Rb3DyTm2O6 in C2/m; DFT-r2SCAN (remark: 4f levels left out); energy above hull 1 meV/atom; density 7.12 g/cm³
GaMgOx glass (Ga:Mg = 91:9); r2SCAN+rVV10 (remark: a learned potential made the glass); Cahill-Pohl minimum thermal conductivity at 300 K 1.1 W/(m K); Cahill-Pohl minimum thermal conductivity at high temperature 1.2 W/(m K); longitudinal speed of sound 5.68 km/s; transverse speed of sound 2.99 km/s
K2NdP5O15 in Cc; DFT-r2SCAN (remark: signs depend on the cell's orientation); piezoelectric strain coefficient (d31) -1.6 pC/N; piezoelectric strain coefficient (d32) 2.1 pC/N; piezoelectric strain coefficient (d33) 0.5 pC/N; piezoelectric strain coefficient (d35) 1.0 pC/N
CsRbK4Te2H2 in I4/mmm, -4.5% uniaxial strain along [110]; DFT-PBEsol; lowest optical phonon at the zone centre (negative if imaginary) -27.94 cm⁻¹; mean electronic relative permittivity 4.112; long-wavelength refractive index (mean over directions) 2.028
Sr3SiO(100) [Pnma] with a Co2MnSi(110) [Fm-3m] overlayer; r2SCAN+rVV10; shortest distance across 2.88 Å; interface dipole 2.52 eV
VAu3 in P4/mmm; DFT-r2SCAN; width of hyperbolic range 0.00 eV; mean interband ε2 from 800 to 2500 nm 37
HfNbMn2 in P4/mmm; DFT-r2SCAN; interband ε2 (3 eV) 15; interband ε2 (5 eV) 9.1
SrCoPH in P4/nmm; DFT-r2SCAN; interband ε2 (3 eV) 4.4; interband ε2 (5 eV) 4.8
Tl2GeSe3 in P-1; r2SCAN + SOC; valence spin splitting 0.00 meV; valence spin splitting coefficient α 0.00 eV Å; conduction spin splitting 0.00 meV; conduction spin splitting coefficient α 0.00 eV Å
CaZnF4 in I41/a, Ca vacancy, in the growth that favours it most; r2SCAN with HSE06 band edges; formation energy with Fermi level in mid gap -1.08 eV
BiNbO4(010) [Pnna] with a CuAl2(110) [I4/mcm] overlayer; r2SCAN+rVV10; shortest distance across 1.74 Å; interface dipole 1.21 eV
LaSiF7 in P2_1/m; DFT-r2SCAN; energy above hull 0.0 meV/atom; cohesive energy 5.54 eV/atom; density 4.13 g/cm³
GaCrTiO6 in P4_2nm; r2SCAN+U; other spins edge below the valence band top 0.29 eV; other spins edge above the conduction band bottom 1.33 eV
Cs2FeSe2 in Ibam; r2SCAN+rVV10; electron mass (along c) 1.0 m_e; electron mass (along b) 4.6 m_e; electron mass (along a) 6.9 m_e
Fr2SiS3 in C2/m; r2SCAN+rVV10; energy above hull 0.0 meV/atom; density 4.64 g/cm³; formation energy with spin-orbit coupling -1.308 eV/atom
Ga3AlN4 in Pm; HSE06 with spin-orbit coupling where it matters, at 300 K; density-of-states mass of the electrons in HSE06 0.24 mₑ
IrS2 in P-1; r2SCAN+rVV10; cohesive energy with spin-orbit coupling 4.74 eV/atom; vs expt.: IrS2 (Pnma): cohesive energy 4.77 eV per atom
Cs5AuBr4 in I4/mmm, (110) surface, 14.4 Å film; SCAN+rVV10 (remark: doubtful: it includes the strain energy of another functional's geometry); surface energy 0.14 J/m2
Ba4InO2 in Ima2; DFT-HSE06; computed band gap 0.00 eV
C6H12N2O3 in P-1; r2SCAN+rVV10; electrons per atom (filled shells, N 2p) 3.7; band centre from the valence band top (filled shells, N 2p) -4.83 eV
Sr3Cu6P5 in Pmmn; DFT-r2SCAN; resistivity times mean free path along worst axis 65.1 ×10⁻¹⁶ Ω m²
TbCl2F in C2/c, valence-band holes; DFT-HSE06; Seebeck coefficient at 600 K (doping 1e+18 per cm³) 768 μV/K; Seebeck coefficient at 600 K (doping 1e+19 per cm³) 569 μV/K; Seebeck coefficient at 600 K (doping 1e+20 per cm³) 372 μV/K; Seebeck coefficient at 600 K (doping 1e+21 per cm³) 182 μV/K
Ti4IrAu in P4/mmm; DFT-r2SCAN; formation energy -0.57 eV/atom
Ru2Co3Ni in Pm, at 1.5 GPa; DFT-PBEsol; density of states within about 0.4 eV of the Fermi level 1.282 states/eV per atom; spin polarisation near the Fermi level -11.06 %; largest spin moment on one atom 1.607 μB